Calculated properties

Task: estimate the r2SCAN meta-GGA result for YAg6O8Cl (Fm-3m).
Answer: colour parameter L* 59, CIELAB a* (+ red, − green) -10, CIE 1976 b* coordinate 0.00 and C* 10

Task: estimate the r2SCAN meta-GGA result for Ca<sub>2</sub>Zn<sub>7</sub>In (P-4m2, tetragonal).
Answer: colour parameter L* 86, CIELAB a* (+ red, − green) -6, CIE 1976 b* coordinate 11 and C* 13

Task: estimate the r2SCAN meta-GGA result for InTa<sub>3</sub>S<sub>6</sub> (P6<sub>3</sub>/mcm, hexagonal).
Answer: colour parameter L* 60, CIELAB a* (+ red, − green) -2, CIE 1976 b* coordinate -5 and C* 6

Task: estimate the r2SCAN meta-GGA result for Ba<sub>3</sub>CaNi (Pm-3m, cubic).
Answer: colour parameter L* 80, CIELAB a* (+ red, − green) 0.00, CIE 1976 b* coordinate 2 and C* 2

Task: estimate the r2SCAN meta-GGA result for Ru<sub>2</sub>Ir<sub>3</sub>Zn (P4/mmm, tetragonal).
Answer: colour parameter L* 86, CIELAB a* (+ red, − green) 0.00, CIE 1976 b* coordinate -1 and C* 1

Q: What does r2SCAN meta-GGA give for Y<sub>4</sub>GaSe<sub>2</sub>S (P2/m, monoclinic)?
A: The colour parameter L* is 65, the CIELAB a* (+ red, − green) is 4, the CIE 1976 b* coordinate is 5 and the C* is 7.

Task: estimate the r2SCAN meta-GGA result for NpNi<sub>2</sub>Ge<sub>2</sub> (I4/mmm, tetragonal).
Answer: colour parameter L* 71, CIELAB a* (+ red, − green) 1, CIE 1976 b* coordinate 4 and C* 5

Q: What does r2SCAN+rVV10 give for Ba<sub>2</sub>PdPtBi<sub>4</sub> (Amm2, orthorhombic)?
A: The colour parameter L* is 73, the CIELAB a* (+ red, − green) is 2, the CIE 1976 b* coordinate is 4 and the C* is 4.

Task: estimate the r2SCAN meta-GGA result for Pd<sub>5</sub>Cu<sub>6</sub>Au (Immm, orthorhombic).
Answer: colour parameter L* 82, CIELAB a* (+ red, − green) 0.00, CIE 1976 b* coordinate 5 and C* 5

Q: What does r2SCAN meta-GGA give for TiTa<sub>2</sub>C<sub>3</sub> (Immm, orthorhombic)?
A: The colour parameter L* is 65, the CIELAB a* (+ red, − green) is 8, the CIE 1976 b* coordinate is 4 and the C* is 9.

Task: estimate the r2SCAN meta-GGA result for HfZr<sub>8</sub> (P6/mmm, hexagonal).
Answer: colour parameter L* 80, CIELAB a* (+ red, − green) -1, CIE 1976 b* coordinate -1 and C* 1

Q: What does r2SCAN meta-GGA give for Ti<sub>6</sub>Zn<sub>2</sub>CN (Fm-3m, cubic)?
A: The colour parameter L* is 79, the CIELAB a* (+ red, − green) is -4, the CIE 1976 b* coordinate is 2 and the C* is 4.

Q: What does r2SCAN meta-GGA give for Ta<sub>3</sub>Pt (Pm-3n, cubic)?
A: The colour parameter L* is 83, the CIELAB a* (+ red, − green) is 0.00 and the C* is 4.

Task: estimate the r2SCAN meta-GGA result for Y<sub>6</sub>Zn<sub>23</sub>C (Fm-3m, cubic).
Answer: colour parameter L* 80, CIELAB a* (+ red, − green) 2, CIE 1976 b* coordinate -2 and C* 3

Task: estimate the r2SCAN meta-GGA result for SrYPd<sub>2</sub>Al<sub>4</sub> (Amm2, orthorhombic).
Answer: colour parameter L* 77, CIELAB a* (+ red, − green) 0.00, CIE 1976 b* coordinate -1 and C* 1

Q: What does r2SCAN meta-GGA give for YRuP (P-62m, hexagonal)?
A: The colour parameter L* is 73, the CIELAB a* (+ red, − green) is 2, the CIE 1976 b* coordinate is 1 and the C* is 2.